DFT results

[DFT (r2SCAN)] amorphous Ni63Si20B17 (remark: a learned potential made the glass): phonon entropy at 300 K = 2.95 k_B per atom, zero-point energy (ZPE) = 50.7 meV atom⁻¹